Computed values

compound; symmetry; theory; occupied Pa 5f band center relative to the Fermi level [eV]; occupation n_3p per S atom; occupied S 3p band center relative to the Fermi level [eV]
rhombohedral HgMn₄PaS₈; R3m, No. 160; DFT (r2SCAN); -2.02; 4.8; -3.17